DFT results

| crystal | symmetry | method | result |
|---|---|---|---|
| ordered AlSb0.25P0.25As0.5 | Pm | PET-OMat-S (machine-learned potential) | volume of the unit cell (8 atoms) 195.3 Å³ |
| In4Al3N2As5 | R3m | GGA-PBEsol | cell volume V (hexagonal axes) 920.5 Å³; number of formula units Z 3 |
| Rb2Sn2O3 | R-3m | rev-vdW-DF2 | unit-cell volume (hexagonal axes) 490.4 Å³; number of atoms in the cell 21 |
| Al2Li2S5Zn | P2_1 | r2SCANh | unit cell volume 394.6 Å³; number of formula units Z 2 |
| D88 Mo5Si3 | - | r²SCAN | unit-cell volume (16 atoms) 230.4 Å³ |
| Ge6HfTaTi | P2 | SevenNet-0 (machine-learned potential) | unit-cell volume (9 atoms) 150.4 Å³ |
| Ga3Rh2Y | P6/mmm | GGA-PBEsol | cell volume V (Z = 1) 99.77 Å³ |
| C3N2Nb4 | C2/m | GGA-PBEsol | volume of the conventional unit cell (Z = 2) 208.8 Å³ |
| B2 CuPd | Pm-3m | r²SCAN | cell volume V 26.46 Å³; number of formula units Z 1 |
| Ag2SnSeS2 | Cmc21 | HSE06+D3 | unit cell volume (Z = 4) 590.2 Å³ |
| rock-salt LaN | Fm-3m | r2SCANh | volume of the conventional unit cell 148.9 Å³; number of formula units Z 4; volume per atom 18.61 Å³ |
| In2SSn | I-42d | SOGGA | unit cell volume 482.1 Å³; number of formula units Z 4; volume per atom 30.13 Å³ |
| NbPdSi | Pnma | PET-OMAD-S (machine-learned potential) | unit cell volume (Z = 4) 177.4 Å³ |
| Ag4GeO4 | P-1 | r²SCAN | unit cell volume 523.8 Å³; number of atoms in the cell 36 |
| Ba6BiLiN2 | P-6m2 | AM05 | unit cell volume 352.1 Å³; number of atoms in the cell 10 |
| Tl6SI4 | P4/mnc | vdW-DF2 | conventional cell volume (22 atoms) 956.6 Å³; volume per atom 43.48 Å³ |
| Al2Si4W3 | C2 | GGA-PBEsol | cell volume V 249.0 Å³; number of formula units Z 2; volume per atom 13.83 Å³ |
| Ag2Co6FeNi | Amm2 | GGA-PBEsol | unit cell volume 239.8 Å³; number of atoms in the cell 20 |
| AgAsSe | Pnma | PET-OMAD-S (machine-learned potential) | volume of the conventional unit cell (12 atoms) 299.5 Å³ |
| Cs2MgS4Si | I-42m | r²SCAN | volume of the unit cell 457.5 Å³; number of atoms in the cell 16; volume per atom 28.59 Å³ |
| Cl5CoMo | P4/n | r2SCAN+rVV10 | volume of the unit cell 311.8 Å³; number of atoms in the cell 14 |
| AlLiMgO3 | C2/m | r²SCAN | unit cell volume (Z = 4) 199.0 Å³ |
| Mn2O3 | R-3 | r2SCAN+U | unit cell volume (hexagonal axes, Z = 6) 308.1 Å³; volume per atom 10.27 Å³ |
| Hf3RhCo2 | Cmmm | SG4 | volume of the conventional unit cell 187.9 Å³; number of atoms in the cell 12; volume per atom 15.66 Å³ |
| S2Se2TaW | P3m1 | r2SCAN+D3(BJ) | volume of the unit cell (12 atoms) 239.8 Å³; volume per atom 19.98 Å³ |
| BiCu4Sb3Sr4 | Imm2 | GGA-PBEsol | unit cell volume (24 atoms) 613.3 Å³ |
| LaCu3Mo6As2S6 | R-3 | r²SCAN | cell volume V (hexagonal axes) 921.2 Å³; number of atoms in the cell 54; volume per atom 17.06 Å³ |
| KTiSn2O6 | Amm2 | GGA-PBEsol | volume of the conventional unit cell 387.0 Å³; number of formula units Z 2 |
| BaF5ISn2 | Pmma | r2SCAN+rVV10 | cell volume V 358.2 Å³; number of formula units Z 2; volume per atom 19.90 Å³ |
| Ta3Sb | Pm-3n | r2SCAN+rVV10 | volume of the unit cell (8 atoms) 145.0 Å³; volume per atom 18.13 Å³ |
| CW2 | P-31m | PET-OMAD-S (machine-learned potential) | unit cell volume 111.2 Å³; number of formula units Z 3 |
| Si3Sn | R3 | GGA-PBEsol | unit cell volume (hexagonal axes) 830.5 Å³; number of formula units Z 9 |